Computed values

compound; symmetry; system; theory; result
tetragonal BaAg2Ge2 (001); I4/mmm; outermost layer Ge, subsurface 2 Ag; DFT-r2SCAN; WF 4.54 eV
Ni5Al6; Immm; -; DFT-r2SCAN; "C44 107 GPa; C55 62.9 GPa; C66 112 GPa"